Crystal	Space group	Theory	Result
PbCu(SO₄)(OH)₂	P2₁/m	r²SCAN+U+rVV10	conventional cell volume 244.6 Å³; number of atoms in the cell 22
Hf₃IrN	Cmcm	r2SCAN meta-GGA	unit-cell volume 326.2 Å³; number of atoms in the cell 20; volume per atom 16.31 Å³
PbSi	I4̄m2	PET-MAD-S 1.6 (machine-learned potential)	cell volume (Z = 2) 98.00 Å³; volume per atom 24.50 Å³
beta-AgI	P63mc	r2SCAN meta-GGA	cell volume 143.2 Å³; number of atoms in the cell 4
Hg₄SSeTe₂	P3m1	revPBE	unit-cell volume 271.7 Å³; number of formula units Z 1; volume per atom 33.96 Å³
MgGa3	Pm-3m	PET-OMat-S (machine-learned potential)	unit cell volume (4 atoms) 75.53 Å³
ZrPdSi	P6̄2m	PET-OMat-S (machine-learned potential)	unit cell volume (Z = 3) 150.0 Å³
Hf₄Ti₂Si₃Ge	Amm2	DFT (PBEsol)	unit-cell volume 339.4 Å³; number of formula units Z 2
AuCu3-type YIn3	Pm-3m	r2SCAN meta-GGA	unit cell volume (4 atoms) 98.20 Å³
Zn₂GeSiAs₄	I4̄2m	r2SCAN meta-GGA	unit cell volume 351.5 Å³; number of formula units Z 2; volume per atom 21.97 Å³
Zr₃Pt₂Ni	P2₁/m	DFT (PBEsol)	unit-cell volume 214.7 Å³; number of atoms in the cell 12
Heusler MnNi₂Ge	Fm3̄m	PET-OMat-S (machine-learned potential)	conventional cell volume (16 atoms) 193.5 Å³